DFT results

PbCaI$_{4}$ (C2/m, #12) by r2SCAN with spin–orbit coupling => valence-band spin splitting 0.00 meV, VB spin-splitting coefficient α 0.00 eV Å, conduction band spin-splitting energy 0.00 meV, conduction band spin splitting parameter α$_{c}$ 0.00 eV Å
C$_{17}$H$_{12}$Mn$_{2}$O$_{5}$ (Pmn2$_{1}$, #31) by r2SCAN with spin–orbit coupling => valence-band spin splitting 0.00 meV, conduction band spin-splitting energy 0.00 meV
NaSiON (Pca2$_{1}$, #29) by r2SCAN with spin–orbit coupling => valence-band spin splitting 0.00 meV, conduction band spin-splitting energy 0.00 meV
Sc$_{2}$Ba$_{3}$O$_{5}$Te (P4/mmm, #123) by r2SCAN with spin–orbit coupling => valence-band spin splitting 0.00 meV, VB spin-splitting coefficient α 0.00 eV Å, conduction band spin-splitting energy 0.00 meV, conduction band spin splitting parameter α$_{c}$ 0.00 eV Å
CdMg$_{3}$RbSb$_{3}$ (Pmm2, #25) by r2SCAN with spin–orbit coupling => valence-band spin splitting 15 meV, conduction band spin-splitting energy 0.00 meV, conduction band spin splitting parameter α$_{c}$ 0.29 eV Å
InLi$_{2}$SbBr$_{6}$ (R$\bar{3}$, #148) by r2SCAN with spin–orbit coupling => valence-band spin splitting 0.00 meV, VB spin-splitting coefficient α 0.00 eV Å, conduction band spin-splitting energy 0.00 meV, conduction band spin splitting parameter α$_{c}$ 0.00 eV Å
CuGeON (Pmc2$_{1}$, #26) by r2SCAN with spin–orbit coupling => valence-band spin splitting 6 meV, conduction band spin-splitting energy 0.00 meV
CsH$_{4}$F$_{5}$ (I4$_{1}$/a, #88) by r2SCAN with spin–orbit coupling => valence-band spin splitting 0.00 meV, VB spin-splitting coefficient α 0.00 eV Å, conduction band spin-splitting energy 0.00 meV, conduction band spin splitting parameter α$_{c}$ 0.00 eV Å
AgLi$_{3}$S$_{2}$ (Ibam, #72) by r2SCAN with spin–orbit coupling => valence-band spin splitting 0.00 meV, VB spin-splitting coefficient α 0.00 eV Å, conduction band spin-splitting energy 0.00 meV, conduction band spin splitting parameter α$_{c}$ 0.00 eV Å
FrH2AsO4 (Fdd2) by r2SCAN with spin–orbit coupling => valence-band spin splitting 7 meV, VB spin-splitting coefficient α 0.08 eV Å, conduction band spin-splitting energy 0.00 meV
ZrRbCs$_{2}$OF$_{5}$ (I4mm, #107) by r2SCAN with spin–orbit coupling => valence-band spin splitting 9 meV, conduction band spin-splitting energy 0.00 meV
β-Mg2P2O7 (C2/m) by r2SCAN with spin–orbit coupling => valence-band spin splitting 0.00 meV, VB spin-splitting coefficient α 0.00 eV Å, conduction band spin-splitting energy 0.00 meV, conduction band spin splitting parameter α$_{c}$ 0.00 eV Å
rhombohedral BTO (R3m, #160) by r2SCAN with spin–orbit coupling => valence-band spin splitting 1 meV, VB spin-splitting coefficient α 0.05 eV Å, conduction band spin-splitting energy 0.00 meV
Ta$_{6}$Bi$_{6}$SrBa$_{2}$O$_{27}$ (Immm, #71) by r2SCAN with spin–orbit coupling => valence-band spin splitting 0.00 meV, VB spin-splitting coefficient α 0.00 eV Å, conduction band spin-splitting energy 0.00 meV, conduction band spin splitting parameter α$_{c}$ 0.00 eV Å
C$_{15}$H$_{11}$Cl$_{2}$NO$_{4}$ (P$\bar{1}$, #2) by r2SCAN with spin–orbit coupling => valence-band spin splitting 0.00 meV, VB spin-splitting coefficient α 0.00 eV Å, conduction band spin-splitting energy 0.00 meV, conduction band spin splitting parameter α$_{c}$ 0.00 eV Å
CeLa$_{3}$Cs$_{3}$S$_{8}$ (R$\bar{3}$m, #166) by r2SCAN with spin–orbit coupling => valence-band spin splitting 0.00 meV, VB spin-splitting coefficient α 0.00 eV Å, conduction band spin-splitting energy 0.00 meV, conduction band spin splitting parameter α$_{c}$ 0.00 eV Å